Calculated properties

compound	symmetry	theory	unit cell volume [Å³]	number of atoms in the cell	volume per atom [Å³]
GaPd6CaSr	Cm	PET-OMAD-S (machine-learned potential)	325.7	18	18.10